Compound	Space group	Case	Method	Remark	Result
platinum(II) sulfide (PtS)	P4$_2$/m	electron self-trapping	r²SCAN	no self-trapped carrier was found	stabilisation energy of the self-trapped state 0.00 eV
SrGa2Si2O8	P21/c	self-trapped hole	r²SCAN	-	stabilisation energy of the self-trapped state 0.92 eV; height of the level above the top of the valence band 2.24 eV; lattice deformation energy 1.32 eV